DFT results

HfPbS3 (R3c) was studied in DFT (PBEsol), where its unit cell volume (hexagonal axes) equals 699.0 Å³ and its number of atoms in the cell equals 30.

inverse Heusler CoMn2Si (F-43m) was studied in DFT (PBE), where its unit cell volume equals 177.4 Å³, its number of atoms in the cell equals 16 and its volume per atom equals 11.08 Å³.

Within r2SCAN meta-GGA, Zn2RhLa (Cmcm) is found to have a unit cell volume of 313.8 Å³ and a number of atoms in the cell of 16.

Within MACE-MPA-0 (machine-learned potential), Fe3Ta (Fm-3m) is found to have a unit cell volume (Z = 4) of 207.9 Å³.

WNi3 (Pmmn) was studied in DFT (PBEsol), where its unit cell volume (8 atoms) equals 91.89 Å³.

MgGeO3 (R32) was studied in rigid-ion Morse (force field), where its unit cell volume (hexagonal axes, Z = 6) equals 293.8 Å³.

Within r²SCAN+rVV10, BaAsF (C2/m) is found to have a unit cell volume (12 atoms) of 291.3 Å³ and a volume per atom of 24.27 Å³.

Zr2HfY4O12 (P-1) was studied in SevenNet-l3i5+D3(BJ) (machine-learned potential), where its unit cell volume equals 253.1 Å³ and its number of formula units Z equals 1.

Within r2SCAN meta-GGA, MnCr (P4/mmm) is found to have a unit cell volume of 84.54 Å³, a number of formula units Z of 3 and a volume per atom of 14.09 Å³.

Within PBE+U, V2NiSr4O10 (I4/mmm) is found to have a unit cell volume (Z = 2) of 432.1 Å³.

Within r²SCAN+U+rVV10, Mn2MgPbCl8 (P2/m) is found to have a unit cell volume (Z = 1) of 289.6 Å³ and a volume per atom of 24.13 Å³.

Within TPSS, SnTa (P6/mmm) is found to have a unit cell volume (6 atoms) of 138.0 Å³ and a volume per atom of 23.01 Å³.

CdSnAg2Cl6 (R3) was studied in MS1, where its unit cell volume (hexagonal axes, 30 atoms) equals 792.2 Å³.

Within AM05, In2PN (P-4m2) is found to have a unit cell volume (4 atoms) of 82.08 Å³.

GaCoMn2 (Imm2) was studied in r2SCAN meta-GGA, where its unit cell volume equals 104.8 Å³ and its number of formula units Z equals 2.

HfZrTa2Ge2 (I4mm) was studied in mBEEF, where its unit cell volume (12 atoms) equals 215.1 Å³.

Within HSE06 hybrid DFT, InAl2Fe9 (P-3m1) is found to have a unit cell volume of 163.2 Å³ and a number of atoms in the cell of 12.

GeF2 (P4_12_12) was studied in DFT (PBE), where its unit cell volume (Z = 4) equals 226.6 Å³.

Al3AsSb2 (I-4m2) was studied in SCAN, where its unit cell volume equals 325.0 Å³ and its number of atoms in the cell equals 12.

V2Ag3SbO6 (C2/m) was studied in PBE+U, where its unit cell volume equals 356.4 Å³ and its number of atoms in the cell equals 24.

CdPt2Sc (I-4m2) was studied in HISS, where its unit cell volume equals 135.6 Å³ and its number of formula units Z equals 2.

Sn4HfS8Se2 (P3m1) was studied in rev-vdW-DF2, where its unit cell volume equals 351.1 Å³ and its number of atoms in the cell equals 15.

NaFeTiTe3 (P-1) was studied in r2SCAN meta-GGA, where its unit cell volume (24 atoms) equals 634.1 Å³.

AuTi2C (R3m) was studied in HSE06 hybrid DFT, where its unit cell volume (hexagonal axes) equals 165.0 Å³, its number of formula units Z equals 3 and its volume per atom equals 13.75 Å³.